SrNi2Ir (Pmmn) by r2SCAN meta-GGA => plasma frequency 2.50 eV, Fermi velocity vF (rms) 2.89 ×10⁵ m/s, λ × ρ0 23.5 ×10⁻¹⁶ Ω m², lowest free-carrier plasma energy 0.66 eV, maximum plasma frequency 3.35 eV, product of resistivity and electron mean free path along the most favourable axis 12.9 ×10⁻¹⁶ Ω m²
LaMg3Zn (P21/m) by r2SCAN meta-GGA => plasma frequency 3.05 eV, Fermi velocity vF (rms) 3.39 ×10⁵ m/s, λ × ρ0 19.8 ×10⁻¹⁶ Ω m², lowest free-carrier plasma energy 2.46 eV, maximum plasma frequency 3.33 eV, product of resistivity and electron mean free path along the most favourable axis 16.9 ×10⁻¹⁶ Ω m²
Cs3Ag2Br6 (I4/mmm) by r2SCAN+rVV10 => plasma frequency 1.91 eV, Fermi velocity vF (rms) 6.03 ×10⁵ m/s, λ × ρ0 81.8 ×10⁻¹⁶ Ω m², lowest free-carrier plasma energy 0.02 eV, maximum plasma frequency 2.33 eV, product of resistivity and electron mean free path along the most favourable axis 54.6 ×10⁻¹⁶ Ω m²
La2PdGe2 (C2/m) by r2SCAN meta-GGA => plasma frequency 1.61 eV, Fermi velocity vF (rms) 2.54 ×10⁵ m/s, λ × ρ0 55.3 ×10⁻¹⁶ Ω m², lowest free-carrier plasma energy 1.03 eV, maximum plasma frequency 1.89 eV, product of resistivity and electron mean free path along the most favourable axis 41.6 ×10⁻¹⁶ Ω m²